| Compound | Symmetry | Theory | Remark | Result |
|---|---|---|---|---|
| Zr2NiIn | P4/mmm, No. 123 | PET-OMat-S (machine-learned potential) | - | volume of the unit cell (4 atoms) 77.06 Å³ |
| RhAl | R-3m, No. 166 | rVV10 | - | cell volume V (hexagonal axes) 82.88 Å³; number of formula units Z 3 |
| LiAuSe | Fddd, No. 70 | r²SCAN | - | cell volume V 1034 Å³; number of formula units Z 16 |
| YIr2Ga2 | P4/nmm, No. 129 | PBE | - | volume of the unit cell (Z = 2) 183.4 Å³ |
| SrCaZn2Sn2 | P3m1 | HSE06 | doubtful: it relaxed to a cell whose proportions differ from the given one's by over 8% | cell volume V 161.3 Å³; number of formula units Z 1 |
| CoRu8 | I4/mmm, No. 139 | MACE-MPA-0 (machine-learned potential) | - | volume of the unit cell (18 atoms) 246.6 Å³; volume per atom 13.70 Å³ |
| LaAs2O4I | P4/mmm, No. 123 | r²SCAN | - | unit cell volume 132.8 Å³; number of formula units Z 1 |
| V4WRu | P4/mmm | PBEsol | - | unit cell volume (Z = 1) 80.14 Å³ |